DFT results

Crystal & Space group & System & Theory & Result \\
\hline
Sr(VO)$_{2}$(PO$_{4}$)$_{2}$ & Fdd2 & T = 300 K & r2SCAN+U & percentage ratio of third-order to harmonic forces under classical thermal sampling 13; 4ph percentage of the scattering rate of heat-carrying modes 7; 100 × κ$_{C}$/(κ$_{P}$ + κ$_{C}$) 11 \\
La4IrCu & P21/m & - & r2SCAN meta-GGA & width of the photon-energy range with hyperbolic dispersion 0.00 eV; mean imaginary dielectric constant ε₂ due to interband transitions at wavelengths of 800 to 2500 nm 47 \\
FrRa$_{2}$Nb$_{3}$O$_{10}$ & P4/mmm & - & r2SCAN meta-GGA & electron effective mass 0.46 m0 \\
C$_{5}$H$_{5}$N$_{5}$O$_{2}$ & P$\bar{1}$ & - & r2SCAN+rVV10 & hole mass m$_{h}$ at 6° off the b-axis 5.2 m0; valence-band hole effective mass at an angle of 2° to the reciprocal axis a* 17 m0; hole band mass in a direction inclined at 6° to [001] 32 m0 \\
FeON & I4/mmm & - & r2SCAN shifted to the HSE06 gap & n$_{∞}$ 3.35; ε$_{∞}$ 11.2; birefringence Δn at long wavelengths 2.329; Δn at 589 nm 7.095; direct absorption edge (α = 1 μm⁻¹) 1.74 eV \\
Co8TiSe18 & R-3m & - & r2SCAN+rVV10 & cell volume per atom 18.4 Å³/atom \\
Sc5SbSe5 & C2/m & - & r2SCAN meta-GGA & elastic stiffness constant C$_{11}$ 130 GPa; elastic stiffness constant C$_{12}$ 24.8 GPa; elastic stiffness constant C$_{13}$ 40.3 GPa; elastic stiffness constant C$_{22}$ 171 GPa; elastic stiffness constant C$_{23}$ 25.7 GPa; elastic stiffness constant C$_{33}$ 140 GPa \\
Ga5PAs2Sb2 & I-4m2 & - & DFT (PBEsol) & G$_{H}$ 37.78 GPa; polycrystalline Young's modulus (Hill) 94.42 GPa; elastic modulus C$_{11}$ 119.9 GPa; elastic modulus C$_{12}$ 23.84 GPa; elastic modulus C$_{13}$ 44.78 GPa; elastic modulus C$_{33}$ 98.63 GPa \\